| Compound | Space group | Functional | Result |
|---|---|---|---|
| C2H5N2Cl | Cmc21 | r2SCAN+rVV10 | principal component of the electric field gradient at the chlorine site -2.60 ×10²¹ V/m²; EFG asymmetry parameter η at the Cl site 0.08; magnitude of the Cl quadrupole coupling constant 5.13 MHz; position of the highest-frequency peak in the chlorine NQR spectrum 2.57 MHz |
| Ca5LaAg6 | Cmmm | r²SCAN | principal component of the electric field gradient at the lanthanum site 1.69 ×10²¹ V/m²; EFG asymmetry parameter η at the La site 0.81; magnitude of the La quadrupole coupling constant 8.43 MHz; position of the highest-frequency peak in the lanthanum NQR spectrum 1.68 MHz |
| Hf2NiAl8 | P4/mmm | r²SCAN | principal component of the electric field gradient at the hafnium site -3.30 ×10²¹ V/m²; EFG asymmetry parameter η at the Hf site 0.00; magnitude of the Hf quadrupole coupling constant 269 MHz; position of the highest-frequency peak in the hafnium NQR spectrum 57.5 MHz; principal component of the electric field gradient at the nickel site 2.21 ×10²¹ V/m²; EFG asymmetry parameter η at the Ni site 0.00 |
| AgMn3Sn2S8 | R3m, rhombohedral | r²SCAN | principal component of the electric field gradient at the silver site -0.39 ×10²¹ V/m²; EFG asymmetry parameter η at the Ag site 0.70; principal component of the electric field gradient at the manganese site -0.73 ×10²¹ V/m²; EFG asymmetry parameter η at the Mn site 0.90; magnitude of the Mn quadrupole coupling constant 5.85 MHz; position of the highest-frequency peak in the manganese NQR spectrum 1.57 MHz |
| CrPa4O10 | P-1, triclinic | r²SCAN | principal component of the electric field gradient at the chromium site -5.54 ×10²¹ V/m²; EFG asymmetry parameter η at the Cr site 0.69; magnitude of the Cr quadrupole coupling constant 20.1 MHz; position of the highest-frequency peak in the chromium NQR spectrum 10.8 MHz |
| CaCd2As2 | P-3m1 | r²SCAN | principal component of the electric field gradient at the calcium site 0.40 ×10²¹ V/m²; EFG asymmetry parameter η at the Ca site 0.00; magnitude of the Ca quadrupole coupling constant 0.391 MHz; position of the highest-frequency peak in the calcium NQR spectrum 0.084 MHz; principal component of the electric field gradient at the cadmium site 2.13 ×10²¹ V/m²; EFG asymmetry parameter η at the Cd site 0.00 |
| Sc6IrSn2 | P-62m, hexagonal | r²SCAN | principal component of the electric field gradient at the tin site 11.9 ×10²¹ V/m²; EFG asymmetry parameter η at the Sn site 0.00 |
| SrTiRhP2 | I-4m2, tetragonal | r²SCAN | principal component of the electric field gradient at the strontium site -3.10 ×10²¹ V/m²; EFG asymmetry parameter η at the Sr site 0.00; magnitude of the Sr quadrupole coupling constant 22.8 MHz; position of the highest-frequency peak in the strontium NQR spectrum 3.80 MHz; principal component of the electric field gradient at the titanium site 4.10 ×10²¹ V/m²; EFG asymmetry parameter η at the Ti site 0.00 |
| Au3Sn4As | Cmmm, orthorhombic | r²SCAN | principal component of the electric field gradient at the arsenic site -2.05 ×10²¹ V/m²; EFG asymmetry parameter η at the As site 0.36; magnitude of the As quadrupole coupling constant 15.4 MHz; position of the highest-frequency peak in the arsenic NQR spectrum 7.87 MHz |
| Na2AgUSe4 | P2/m, monoclinic | r2SCAN+rVV10 | principal component of the electric field gradient at the silver site 2.01 ×10²¹ V/m²; EFG asymmetry parameter η at the Ag site 0.32 |
| CaMg3Ir | P21/m, monoclinic | r²SCAN | principal component of the electric field gradient at the calcium site 3.51 ×10²¹ V/m²; EFG asymmetry parameter η at the Ca site 0.45; magnitude of the Ca quadrupole coupling constant 3.46 MHz; position of the highest-frequency peak in the calcium NQR spectrum 0.726 MHz |
| LaAg2Sn | P63/mmc, hexagonal | r²SCAN | principal component of the electric field gradient at the tin site -5.24 ×10²¹ V/m²; EFG asymmetry parameter η at the Sn site 0.00 |
| La5Ni5Cu2 | C2/m | r²SCAN | principal component of the electric field gradient at the copper site 6.63 ×10²¹ V/m²; EFG asymmetry parameter η at the Cu site 0.34; magnitude of the Cu quadrupole coupling constant 35.3 MHz; position of the highest-frequency peak in the copper NQR spectrum 18.0 MHz |
| V6MoFe | Cmmm, orthorhombic | r²SCAN | principal component of the electric field gradient at the molybdenum site -4.11 ×10²¹ V/m²; EFG asymmetry parameter η at the Mo site 0.98; magnitude of the Mo quadrupole coupling constant 2.19 MHz; position of the highest-frequency peak in the molybdenum NQR spectrum 0.580 MHz; principal component of the electric field gradient at the iron site -0.47 ×10²¹ V/m²; EFG asymmetry parameter η at the Fe site 0.47 |
| C3H10Br3HgN | P21/c, monoclinic | r2SCAN+rVV10 | principal component of the electric field gradient at the nitrogen site -1.48 ×10²¹ V/m²; EFG asymmetry parameter η at the N site 0.17; magnitude of the N quadrupole coupling constant 0.732 MHz; position of the highest-frequency peak in the nitrogen NQR spectrum 0.579 MHz |
| LuNiGe | Pnma, orthorhombic | r²SCAN | principal component of the electric field gradient at the lutetium site -3.04 ×10²¹ V/m²; EFG asymmetry parameter η at the Lu site 0.83; magnitude of the Lu quadrupole coupling constant 256 MHz; position of the highest-frequency peak in the lutetium NQR spectrum 50.9 MHz; principal component of the electric field gradient at the nickel site 2.87 ×10²¹ V/m²; EFG asymmetry parameter η at the Ni site 0.75 |